YI3 [R-3], at 300 K / r2SCAN+rVV10 / lattice thermal conductivity (a): 0.92 W/(m K) / lattice thermal conductivity (b): 0.92 W/(m K) / lattice thermal conductivity (c): 0.43 W/(m K)
orthorhombic CrVO4 [Cmcm, orthorhombic], T/K = 600 / r2SCAN+U / lattice thermal conductivity: 13 W/(m K) / isotopically pure lattice thermal conductivity: 13 W/(m K) / lattice thermal conductivity in 100 nm grains: 8.6 W/(m K) / lattice thermal diffusivity: 3.9 mm²/s / isochoric heat capacity: 3.23 MJ/(m³ K) / heat capacity weighted anharmonic linewidth percent of frequency: 1.6
barium indium tantalum oxide Ba4InTaO8 [Cmmm, orthorhombic], T/K = 600 / r²SCAN / lattice thermal conductivity: 1.8 W/(m K) / isotopically pure lattice thermal conductivity: 1.8 W/(m K) / lattice thermal conductivity in 100 nm grains: 1.5 W/(m K) / lattice thermal diffusivity: 0.74 mm²/s / isochoric heat capacity: 2.39 MJ/(m³ K) / heat capacity weighted anharmonic linewidth percent of frequency: 7.8
copper manganese tin telluride Cu2MnSnTe4 [I-42m, tetragonal], T/K = 300 / r2SCAN+rVV10 / lattice thermal conductivity: 6.1 W/(m K) / isotopically pure lattice thermal conductivity: 6.2 W/(m K) / lattice thermal conductivity in 100 nm grains: 3.0 W/(m K) / lattice thermal diffusivity: 4.4 mm²/s / isochoric heat capacity: 1.39 MJ/(m³ K) / heat capacity weighted anharmonic linewidth percent of frequency: 1.5
ZnCoPdO4 [Imma], at 300 K / r2SCAN+U / lattice thermal conductivity (a): 18 W/(m K) / lattice thermal conductivity (b): 27 W/(m K) / lattice thermal conductivity (c): 19 W/(m K)
manganese scandium sulfide MnSc2S4 [Fd-3m, cubic], T/K = 300 / r²SCAN / lattice thermal conductivity: 9.0 W/(m K) / isotopically pure lattice thermal conductivity: 9.0 W/(m K) / lattice thermal conductivity in 100 nm grains: 4.4 W/(m K) / lattice thermal diffusivity: 5.1 mm²/s / isochoric heat capacity: 1.76 MJ/(m³ K) / heat capacity weighted anharmonic linewidth percent of frequency: 1.3
NiSnTeO6 [P-31c, trigonal], T/K = 300 / r2SCAN+U / lattice thermal conductivity: 25 W/(m K) / isotopically pure lattice thermal conductivity: 25 W/(m K) / lattice thermal conductivity in 100 nm grains: 11 W/(m K) / lattice thermal diffusivity: 8.9 mm²/s / isochoric heat capacity: 2.75 MJ/(m³ K) / heat capacity weighted anharmonic linewidth percent of frequency: 0.78
manganese titanium oxide Mn2Ti3O8 [C2/m, monoclinic], T/K = 300 / r2SCAN+U / lattice thermal conductivity (a): 3.9 W/(m K) / lattice thermal conductivity (b): 4.2 W/(m K) / lattice thermal conductivity (c): 4.7 W/(m K)
MnPO4 [C2/c, monoclinic], T/K = 300 / r2SCAN+U / lattice thermal conductivity: 9.1 W/(m K) / isotopically pure lattice thermal conductivity: 9.1 W/(m K) / lattice thermal conductivity in 100 nm grains: 6.1 W/(m K) / lattice thermal diffusivity: 3.8 mm²/s / isochoric heat capacity: 2.43 MJ/(m³ K) / heat capacity weighted anharmonic linewidth percent of frequency: 1.6
zinc manganese oxide ZnMn2O4 [I4_1/amd, tetragonal], T/K = 300 / r2SCAN+U / lattice thermal conductivity: 19 W/(m K) / isotopically pure lattice thermal conductivity: 19 W/(m K) / lattice thermal conductivity in 100 nm grains: 9.5 W/(m K) / lattice thermal diffusivity: 6.4 mm²/s / isochoric heat capacity: 2.92 MJ/(m³ K) / heat capacity weighted anharmonic linewidth percent of frequency: 1.4
Gd2VO4(AsO4) [I-4m2], at 300 K / r²SCAN / lattice thermal conductivity (a): 7.8 W/(m K) / lattice thermal conductivity (b): 7.8 W/(m K) / lattice thermal conductivity (c): 9.5 W/(m K)
cerium hafnium oxide CeHf7O16 [P1, triclinic], T/K = 600 / r²SCAN / lattice thermal conductivity (a): 3.4 W/(m K) / lattice thermal conductivity (b): 3.5 W/(m K) / lattice thermal conductivity (c): 3.3 W/(m K)